DFT results

Compound, Space group, System, Functional, Remark, Result
Al2 Ge1 La2 S8, "Cmc21, orthorhombic", -, r2SCAN, -, αe 2.07; electron polaron stabilization energy 65 meV; electron polaron effective mass 1.4 m0; mean longitudinal optical phonon energy 31 meV
Ge1 La1 Rh1(001) surface, "P4/nmm, tetragonal", -, r2SCAN, -, vacuum work function 2.22 eV
Mg1 S2 Te1 Zn2(100) surface, "Imm2, orthorhombic", 6.0 Å thin film, HSE06, -, calculated bandgap 2.51 eV
K1 O6 Se2 Y1, "Pnma, orthorhombic", -, r2SCAN, -, wavenumber ν̃ of the most intense IR line 705 cm⁻¹; absolute infrared intensity of the most intense band 1603 km/mol; sum of IR intensities 5777 km/mol; highest longitudinal-optic (LO) polar mode frequency 878 cm⁻¹
Cs1 O2 P1 S1, "P21/c, monoclinic", -, r2SCAN, -, average net Bader charge per Cs atom 0.89 e; average net Bader charge per P atom 3.38 e; average net Bader charge per O atom -1.58 e; average net Bader charge per S atom -1.11 e
Mo1 Rh1 Ru1 W1, "Pmmm, orthorhombic", -, r2SCAN, -, hyperbolic bandwidth 0.00 eV; mean imaginary part of the interband dielectric function from 800 to 2500 nm 33
NbFeSn, F-43m, -, r2SCAN, -, occupation n_4d per Nb atom 4.3; EF-referenced center of mass of the occupied Nb 4d partial DOS -2.18 eV; occupation n_3d per Fe atom 6.8; EF-referenced center of mass of the occupied Fe 3d partial DOS -2.26 eV; occupation n_5s per Sn atom 1.3; EF-referenced center of mass of the occupied Sn 5s partial DOS -8.18 eV
Ca5 O6 V1, "C2/m, monoclinic", +2% axial strain along [010] at fixed cross-section, PBEsol, not the ground state; without LO-TO splitting, maximum zone-center phonon frequency (no LO-TO splitting) 466 cm⁻¹
Ba4SnF10, I4/m, "(100) surface, 9.6 Å film", vdW-DF-cx, doubtful: it includes the strain energy of another functional's geometry, surface formation energy 1.07 J/m²
TiCoSi, Pnma, "neutral Ti vacancy, Ti-rich", r2SCAN, -, formation enthalpy 3.82 eV
O12 Sb5 Y3, "I-43m, cubic", -, HSE06, -, electronic dielectric constant 4.42; refractive index 2.10; birefringence 0.000; reflectance in the transparent region below the gap 0.126; electronic polarizability αe 39.9 Å³ per formula unit
ordered Si0.4375Ge0.5625, "P3m1, trigonal", -, GFN1-xTB (tight binding), -, lowest optical-branch frequency at the BZ center (negative for an imaginary mode) 30.74 cm⁻¹
LaHg3Al, I4mm, on the lattice of LaZn3Al, HSE06, -, lowest optical-branch frequency at the BZ center (negative for an imaginary mode) 46.71 cm⁻¹
ordered Sr0.2Ca0.8O, "C2/m, monoclinic", biaxially strained by +1.6% in the (001) plane, MACE-MPA-0 (machine-learned potential), -, strain-induced change in total energy 4.960 meV per atom; direction-averaged in-plane stress σip (positive for tension) 3.226 GPa
Lu4Te3S3, Pm, -, r2SCAN, -, volume per atom 29.0 Å3/atom
Fe2 Zr3, "P4/mmm, tetragonal", -, r2SCAN, -, log-log slope of magnetic moment versus volume 2.98; bulk modulus (K) 110 GPa
Li2 O7 Si2 W1, "P-1, triclinic", -, r2SCAN+U, -, energy above hull (E_hull) 65 meV per atom; D_calc 4.59 g/cm3
"2,5-dithiobiurea", "C2/c, monoclinic", -, r2SCAN+rVV10, -, energy above hull (E_hull) 111 meV per atom; atomization energy per atom 4.05 eV per atom; D_calc 1.66 g/cm3
arsenopyrite-type RhP2, P21/c, "As on P's site, site 4e at 0.34 0.62 0.13, in the growth that favours it most", r2SCAN with HSE06 band edges, -, defect formation energy at mid-gap 0.07 eV
Y2IrO6, P21/c, "(10-2) surface, ending in O over O and Y, from the bulk band edges", r2SCAN, -, surface ionization potential (IP) 6.43 eV
Li5MgNi2ScIrO10, C2, -, r2SCAN, -, volume per atom 9.0 Å3/atom
Au1 Ga4 Ir1 Sc2, "Amm2, orthorhombic", -, r2SCAN, -, occupation n_3d per Sc atom 1.8; EF-referenced center of mass of the occupied Sc 3d partial DOS -2.08 eV; occupation n_5d per Ir atom 8.1; EF-referenced center of mass of the occupied Ir 5d partial DOS -2.78 eV; occupation n_5d per Au atom 9.4; EF-referenced center of mass of the occupied Au 5d partial DOS -5.78 eV
Rh1 Zr1, "Cmcm, orthorhombic", -, r2SCAN, -, ε′(633 nm) 1.2; imaginary part of the relative permittivity at 633 nm 23
In4GaP4Sb, Cm, "Se substituting for P (site 2 of 4), 1 in 12", r2SCAN, -, substitution energy 0.29 eV